First-principles data

When YNiHfN3 (Cmcm) is calculated with r²SCAN, the total magnetic moment per atom is 0.00 μB/atom.
When trigonal RaCa₂MgSi₂O₈ (P3̄, #147) is calculated with r²SCAN, the hole effective mass in the ab plane is 5.9 m_0 and the m*_h,∥c is 2.2 m_0.
When TlFe2S2 (Cmcm) is calculated with r2SCAN shifted to the HSE06 gap, the theoretical absorption onset energy minus bandgap is 0.02 eV, the lowest photon energy with direct absorption coefficient α_dir ≥ 10 μm⁻¹ is 1.49 eV, the α_dir(589 nm) is 8.0 per μm and the ideal solar cell efficiency η (thickness L = 0.5 μm, direct absorption) is 32.3 %.
We ran r²SCAN on monoclinic dimethyltellurium diiodide (C2/c, #15) and found that its formation enthalpy is -0.16 eV per atom.
We ran MACE-MPA-0 (machine-learned potential) on cubic Pd₂NiSn (Fm3̄m, #225) and found that its formation enthalpy is -0.34 eV per atom.
When tetragonal YScPtAg (P4mm, #99) is calculated with r²SCAN, the n(Ag 4d) per atom summed over filled states is 9.7 and the E_F-referenced center of mass of the occupied Ag 4d partial DOS is -5.31 eV.
We ran HSE on Al at the Mg position in rhombohedral barium magnesium carbonate (R3̄, #148) and found that its trap level E_t − E_v (+1/0) is 5.21 eV, its trap depth E_c − E_t (+1/0) is 1.04 eV, its trap level E_t − E_v (−2/−3) is 5.82 eV and its trap depth E_c − E_t (−2/−3) is 0.44 eV.
We ran rev-vdW-DF2 on trigonal Ge₃S₂Te₄ (P3m1, #156) and found that its volume is 24.8 Å³/atom.
We ran r2SCAN shifted to the HSE06 gap on monoclinic K₃CuZn₂F₉ (C2/m, #12) and found that its lowest photon energy with direct absorption coefficient α_dir ≥ 1 μm⁻¹ is 4.79 eV, its theoretical absorption onset energy minus bandgap is 0.78 eV, its lowest photon energy with direct absorption coefficient α_dir ≥ 10 μm⁻¹ is 5.63 eV, its α_dir(589 nm) is 0.00 per μm and its ideal solar cell efficiency η (thickness L = 0.5 μm, direct absorption) is 0.0 %.
When tetragonal Na₂HgF₄ (I4₁/amd, #141) is calculated with r²SCAN, the first-neighbor distance r(Hg–F) is 2.25 angstrom and the first-neighbor distance r(Na–F) is 2.26 angstrom.
We ran r²SCAN on orthorhombic ZnMnInS₄ (Imma, #74) and found that its maximum phonon wavenumber is 361 cm-1, its phonon band centre is 197 cm-1, its Debye temperature from the mean lattice vibrational frequency is 378 K, its largest phonon band gap is 0 cm-1, its vibrational zero-point energy is 36.6 meV/atom and its gravimetric heat capacity at constant volume (298 K) is 0.441 J/(g K).
We ran r2SCAN+rVV10 on KErCl4 (C2/c) and found that its effective mass of electrons is 3.20 m_0.